{"formula": "Zr3O", "sg": "Cmmm", "case": "(100) face", "xc": "r2SCAN meta-GGA", "work function [eV]": 3.77}
{"formula": "NaEu2Se3", "sg": "Immm", "xc": "r2SCAN+rVV10", "⟨q_Bader⟩(Na) [e]": 0.86, "⟨q_Bader⟩(Eu) [e]": 1.63, "⟨q_Bader⟩(Se) [e]": -1.37}
{"formula": "CrSnVO6", "sg": "P4_2nm", "xc": "HSE06 hybrid DFT", "computed VBM–CBM gap [eV]": 1.87}
{"formula": "Ba3Sr2Pt2", "sg": "C2/m", "xc": "r2SCAN meta-GGA", "unscreened intraband plasma energy [eV]": 2.05, "smallest principal Drude plasma energy ħω_p [eV]": 1.80, "ħω of the lowest plasmon [eV]": 7.04, "−ε′/ε″ (633 nm)": 0.54, "absorptance averaged over the solar spectrum in the opaque limit [%]": 47, "VLT (10 nm film) [%]": 52}
{"formula": "Ba2Rh3Bi4", "sg": "Fmmm", "xc": "r2SCAN+rVV10", "Bi NQCC (absolute value) [MHz]": 437, "frequency of the uppermost Bi NQR line [MHz]": 72.6}
{"formula": "KNa(SH)2", "sg": "C2/m", "xc": "r2SCAN+rVV10", "ΔE_hull [meV atom⁻¹]": 10, "cohesive energy (E_coh) [eV/atom]": 3.01, "mass density [g/cm^3]": 1.86}
{"formula": "Sc2Hf2C3", "sg": "C2/m", "xc": "r2SCAN meta-GGA", "L* (CIELAB colour)": 69, "a* (CIELAB colour)": 0.00, "b*": 5, "CIE 1976 a,b chroma": 5}
{"formula": "Ca2TiReO6", "sg": "P2_1/m", "xc": "r2SCAN+U", "Re NQCC (absolute value) [MHz]": 177, "frequency of the uppermost Re NQR line [MHz]": 52.7}
{"formula": "Mn2FeAl4Si2", "sg": "I4/mmm", "xc": "r2SCAN meta-GGA", "bulk modulus B [GPa]": 178}
{"formula": "La2Mg15Zn2", "sg": "R-3m", "xc": "r2SCAN meta-GGA", "Zn NQCC (absolute value) [MHz]": 5.90, "frequency of the uppermost Zn NQR line [MHz]": 1.77}
{"formula": "Ba2CuO4", "sg": "I4/mmm", "xc": "r2SCAN meta-GGA", "modulus of rigidity (G) [GPa]": 47.5, "Young's modulus [GPa]": 123, "Poisson ratio (ν)": 0.29, "mass density [g/cm^3]": 6.44, "bulk modulus (K) [GPa]": 99.0, "universal elastic anisotropy index": 0.33}
{"formula": "Ni2Pd4As3", "sg": "Amm2", "xc": "r2SCAN meta-GGA", "computed VBM–CBM gap [eV]": 0.00}
{"formula": "AgZn2GaO4", "sg": "I-42m", "case": "O vacancy, in equilibrium with the host's decomposition products", "xc": "r2SCAN with HSE06 band edges", "remark": "further charges may be stable", "E_form (EF at midgap) [eV]": 2.36}
{"formula": "TiRu3CN3", "sg": "P3m1", "xc": "MACE-MPA-0 (machine-learned potential)", "cell volume per atom [Å³ per atom]": 10.6}
{"formula": "YPd", "sg": "Pnma", "case": "(210) face", "xc": "r2SCAN meta-GGA", "surface energy [J m-2]": 1.12}
{"formula": "Fe5IrSi2", "sg": "P-4m2", "xc": "r2SCAN with spin–orbit coupling", "spin-only saturation magnetization μ₀M_s [T]": 1.45}